Crystal & Space group & Method & Result \\
\hline
Li2CuAs & P63/mmc & r2SCAN meta-GGA & unit-cell volume 118.4 Å³; number of atoms in the cell 8 \\
LaSnC & P4/nmm & HSE06 hybrid DFT & cell volume (Z = 2) 143.6 Å³; volume per atom 23.93 Å³ \\
cubic Ag2O & - & r2SCAN meta-GGA & unit cell volume (6 atoms) 107.6 Å³; volume per atom 17.94 Å³ \\
rock-salt InN & Fm-3m & DFT (PBE) & unit-cell volume 104.3 Å³; number of formula units Z 4; volume per atom 13.04 Å³ \\
Rb3CuO2 & P21/c & r2SCAN meta-GGA & unit-cell volume 566.9 Å³; number of formula units Z 4 \\
AgY & Pm-3m & optB88-vdW & conventional cell volume (2 atoms) 47.91 Å³ \\
Na2Ti2Bi2O & I4/mmm & r2SCAN meta-GGA & conventional cell volume 298.8 Å³; number of atoms in the cell 14 \\
Ba2CdN2 & I4/mmm & MACE-MPA-0 (machine-learned potential) & cell volume 245.4 Å³; number of formula units Z 2 \\
TaNbO3Se & P31m & PBE+D3(BJ) & unit cell volume (Z = 3) 256.1 Å³ \\
Ag3PSe4 & P-43m & WC & volume of the conventional unit cell 195.5 Å³; number of atoms in the cell 8; volume per atom 24.43 Å³ \\
CdI2-type MnI2 & - & r²SCAN+U+rVV10 & unit cell volume (Z = 1) 101.7 Å³ \\
wurtzite ZnS & P63mc & DFT (PBE) & volume of the unit cell (4 atoms) 80.74 Å³ \\
LiFeSe2 & Pc & r2SCAN meta-GGA & unit cell volume (8 atoms) 178.9 Å³ \\
MgCO3 & Pnma & r2SCAN meta-GGA & unit-cell volume 191.8 Å³; number of formula units Z 4 \\
Ca4TaNbN6 & C2 & DFT (PBEsol) & conventional cell volume 361.4 Å³; number of formula units Z 2 \\
InB3P3As & Cm & DFT (PBEsol) & unit-cell volume 242.6 Å³; number of formula units Z 2 \\
SrZrGe2O7 & P21/c & HSE06 hybrid DFT & volume of the conventional unit cell (Z = 4) 630.1 Å³ \\
Zr5TaRu8Ga2 & P2/m & HSE06 hybrid DFT & cell volume (Z = 1) 255.8 Å³; volume per atom 15.99 Å³ \\
CaScHfPt2 & I-4m2 & r2SCAN meta-GGA & volume of the unit cell (10 atoms) 225.0 Å³ \\
sulvanite-type Cu3TaSe4 & - & r2SCAN meta-GGA & conventional cell volume (8 atoms) 181.9 Å³ \\
BaY & P63/mmc & r2SCAN meta-GGA & volume of the conventional unit cell (4 atoms) 171.3 Å³; volume per atom 42.84 Å³ \\
Mg3Ga2Se6 & C2 & r2SCAN meta-GGA & cell volume 570.2 Å³; number of formula units Z 2; volume per atom 25.92 Å³ \\
In2Al2P3Sb & R3m & r²SCANh & unit-cell volume (hexagonal axes, 24 atoms) 601.2 Å³; volume per atom 25.05 Å³ \\
MgAl2SeS3 & Cm & r2SCAN meta-GGA & unit cell volume 316.8 Å³; number of formula units Z 2; volume per atom 22.63 Å³ \\
cubic double perovskite Sr2AlNbO6 & - & r²SCAN+rVV10 & cell volume 468.8 Å³; number of atoms in the cell 40 \\
B6N5As & P-62m & DFT-LDA & unit cell volume (Z = 1) 120.2 Å³; volume per atom 10.02 Å³ \\
Cs2AgFeCl6 & Fm-3m & r2SCAN meta-GGA & unit cell volume 1087 Å³; number of formula units Z 4; volume per atom 27.17 Å³ \\
Sc4Rh3Ir & P4/mmm & r2SCAN meta-GGA & conventional cell volume (8 atoms) 132.3 Å³ \\
LiZnP & F-43m & SCAN & unit cell volume (12 atoms) 184.7 Å³ \\
Ba2Sb & I4/mmm & DFT (PBEsol) & cell volume V (12 atoms) 499.8 Å³ \\
Cs2Pb5B4Se12 & P1 & r²SCAN+rVV10 & unit cell volume (23 atoms) 707.5 Å³ \\
TaAl & Fd-3m & r²SCAN+rVV10 & cell volume (16 atoms) 263.8 Å³ \\